Computed values

orthorhombic CuGaAl2O5 (Pmn2_1, orthorhombic) was studied in r2SCAN meta-GGA, where its net moment equals 0.00 μB/atom.

monoclinic Zr2CoSi (P2_1/m, monoclinic) was studied in r2SCAN meta-GGA, where its net moment equals 0.00 μB/atom.

cubic SrIn2O4 (Fd-3m, cubic) was studied in r²SCAN+rVV10, where its net moment equals 0.00 μB/atom.

rhombohedral Y3Zr5O3N4 (R3m, rhombohedral) was studied in r2SCAN meta-GGA, where its net moment equals 0.00 μB/atom.

cubic Fe3Al2Si3O12 (Ia-3d, cubic) was studied in B3LYP, where its net moment equals 0.20 μB/atom.

Within HSEsol, tetragonal SrCuBr4 (I4/mcm, tetragonal) is found to have a net moment of 0.17 μB/atom.

Within HSE06 hybrid DFT, the (11-20) surface of TlMnSbI6 (P312) (3.8 Å film) is found to have a net moment of 0.56 μB/atom.

tetragonal CrTiO4 (I4_1/amd, tetragonal) was studied in r²SCAN+U, where its net moment equals 0.33 μB/atom.

The (100) surface of SmRhO3 (Pnma) (5.7 Å film) was studied in HSE06 hybrid DFT, where its net moment equals 1.00 μB/atom.

orthorhombic In3VO6 (Ibca, orthorhombic) was studied in r²SCAN+U, where its net moment equals 0.00 μB/atom.

triclinic NiSi2S5 (P-1, triclinic) was studied in r²SCAN+rVV10, where its net moment equals 0.00 μB/atom.

Within r2SCAN meta-GGA, tetragonal ordered La3In0.5Ga0.5 (P4/mmm, tetragonal) is found to have a net moment of 0.16 μB/atom.

Cs2ZrO(P2O7) (Pnma) was studied in r2SCAN meta-GGA, where its net moment equals 0.00 μB/atom.

Within mBEEF, trigonal FePbTeO6 (P-31c, trigonal) is found to have a net moment of 0.22 μB/atom.

monoclinic Na2NpO3 (C2/m, monoclinic) was studied in r²SCAN+U, where its net moment equals 0.50 μB/atom.

triclinic YZr5O12 (P1, triclinic) was studied in r2SCAN meta-GGA, where its net moment equals 0.06 μB/atom.

orthorhombic Sr2Cu2O3 (Fdd2, orthorhombic) was studied in r2SCAN meta-GGA, where its net moment equals 0.00 μB/atom.

trigonal Rb2PuAs2O6 (P-3m1, trigonal) was studied in r²SCAN+U, where its net moment equals 0.00 μB/atom.

Within r2SCAN meta-GGA, orthorhombic Ti3CoIr2Ga2Al (Amm2, orthorhombic) is found to have a net moment of 0.00 μB/atom.

orthorhombic BaYMnO4 (Pnma, orthorhombic) was studied in r²SCAN+U, where its net moment equals 0.00 μB/atom.

Within r²SCAN+rVV10, iridarsenite (IrAs2) is found to have a net moment of 0.00 μB/atom.

triclinic Li3NpTi2S6 (P-1, triclinic) was studied in r2SCAN meta-GGA, where its net moment equals 0.50 μB/atom.

Within r2SCAN meta-GGA, tetragonal V5Ni2Ru (P-4m2, tetragonal) is found to have a net moment of 0.31 μB/atom.

In experiments on Mn3Ga (D0_22, I4/mmm), the saturation moment per atom is 0.1 μB. cubic Mn3Ga (Pm-3m, cubic) was studied in MVS, where its net moment equals 2.58 μB/atom.